DFT results

crystal; space group; case; observed; functional; remark; heat of formation [eV atom⁻¹]
Ta8HgSe; #129; -; -; r2SCAN+rVV10; -; -0.11
In2S3; #206; -; In2S3 (I41/amd): formation enthalpy = -355.6 kJ/mol (298 K); r2SCAN+rVV10; -; -0.72
Ag2La2Ti3O10; I4/mmm; -; -; PBE; -; -2.65
Cs2NaP; P63/mmc; -; -; r2SCAN; -; -0.36
NaInSn; #216; -; -; r2SCAN; -; -0.24
Sc2TcO5; P1; -; -; r2SCAN; -; -2.98
RbBa2SbO; #123; -; -; r2SCAN+rVV10; -; -1.70
Ti2NbCN2; I4mm; -; -; AM05; doubtful: it includes the strain energy of another functional's geometry; -1.51
BaHg2Pb2; I4/mmm; -; -; r2SCAN; -; -0.44
Cu2RhAg; P3m1; -; -; r2SCAN; -; 0.14
V2Pt; Cmcm; -; -; PBE; -; -0.37
NbCuSn; #194; spin-unpolarized; -; r2SCAN; -; 0.02
RuPdBe2; #225; -; -; r2SCAN; -; -0.37
(S4)(BBr4)2; C2/m; -; -; r2SCAN+D4; -; -0.29
Be2AlRh3; #164; -; -; PBEsol; -; -0.78
Pt2MnAl; P4/mmm; -; -; r2SCAN; -; -0.93
HfAuSi; #62; -; -; PBEsol; -; -0.64
LiTlI2; #194; -; -; r2SCAN+rVV10; -; -1.01
AgMn2Te4; #227; -; -; PBE; -; -0.15
C6H4O4S2; #1; -; -; r2SCAN+D4; -; -0.47
Ba(OH)Br; #186; -; -; r2SCAN; -; -2.20
TlMn2AuTe4; Imma; -; -; r2SCAN+rVV10; -; -0.29
Pt6HgIn5; Imm2; -; -; r2SCAN; -; -0.54
Li2Mn3CrO8; #12; -; -; r2SCAN+U; -; -2.15